crystal & method & remark & result \\
\hline
Im$\bar{3}$m W (110) on top of I4/mcm Ta$_2$Ni (110) & r²SCAN+rVV10 & - & work of separation 5.58 J/m²; shortest distance across 2.55 Å; contact potential 1.07 eV \\
Fm$\bar{3}$m PbSe (110) on top of R$\bar{3}$c LaAlO$_3$ (11$\bar{2}$0) & r²SCAN+rVV10 & - & work of separation 0.616 J/m²; shortest distance across 2.47 Å; interface dipole -0.238 eV \\
Fm$\bar{3}$m SrS (100) on top of R$\bar{3}$m Bi$_2$Se$_3$ (0001) & r²SCAN+rVV10 & - & work of separation 0.318 J/m²; shortest distance across 3.34 Å; interface dipole -0.423 eV \\
Tl (0001) on a PtSi (011) substrate & r²SCAN+rVV10 & - & work of separation 1.36 J/m²; work of adhesion (at most twice the metal's surface energy) 0.94 J/m²; contact angle 0 degrees; spacing 2.18 Å \\
Cd(0001) on Ti-ended PbTiO3(100) (tetragonal perovskite structure) & r²SCAN+rVV10 & this method failed a lab check: a work of adhesion's change between two substrates & work of separation 0.680 J/m²; work of adhesion (at most twice the metal's surface energy) 0.684 J/m²; contact angle 60.8 degrees \\
P$\bar{6}$m2 MoP (10$\bar{1}$0) on top of Pmn2$_1$ Cu$_2$MgSiS$_4$ (110) & r²SCAN+rVV10 & this method failed a lab check: work of separation & work of separation 0.613 J/m² \\
Fm$\bar{3}$m Ir (111) on top of Fm$\bar{3}$m LaTe (100) & r²SCAN+rVV10 & - & work of separation 2.61 J/m²; shortest distance across 2.72 Å; contact potential 2.83 eV \\
R$\bar{3}$m RbLuSe$_2$ (10$\bar{1}$4) on top of F$\bar{4}$3m InP (110) & r²SCAN+rVV10 & - & work of separation 0.643 J/m²; shortest distance across 2.72 Å; interface dipole -1.08 eV \\
Fd$\bar{3}$m ZrMo$_2$ (100) on top of P2$_1$3 PtAl (100) & r²SCAN+rVV10 & - & work of separation 3.50 J/m²; shortest distance across 2.61 Å; contact potential -1.10 eV \\
Fd-3m HfW2(110) on F-43m ZnS(110) & r²SCAN+rVV10 & this method failed a lab check: work of separation & work of separation 2.76 J/m² \\
P-4m2 Si3Ge(112) [diamond structure (110)] on I-42d CuInS2(110) & r²SCAN+rVV10 & - & work of separation 2.04 J/m²; shortest distance across 2.23 Å; interface dipole 0.15 eV \\
Cmcm CsCuO(110) on Fm-3m K2Te(111) & r²SCAN+rVV10 & - & work of separation 0.32 J/m²; shortest distance across 2.72 Å; interface dipole -1.18 eV \\
Cmcm ZrSi (010) on top of R$\bar{3}$m CuGaO$_2$ (01$\bar{1}$2) & r²SCAN+rVV10 & this method failed a lab check: work of separation & work of separation 1.36 J/m² \\
Pm$\bar{3}$m YMg (111) on top of P6$_3$/mmc MoTe$_2$ (0001) & r²SCAN+rVV10 & this method failed a lab check: work of separation & work of separation 0.96 J/m² \\
P4/nmm BiOCl (001) on top of Fm$\bar{3}$m Mg$_2$Si (111) & r²SCAN+rVV10 & - & work of separation 0.43 J/m²; shortest distance across 2.57 Å \\
I-42m NiSi3P4(100) on Immm Rb2PtS2(001) & r²SCAN+rVV10 & - & work of separation 0.402 J/m²; shortest distance across 3.23 Å; interface dipole 3.10 eV \\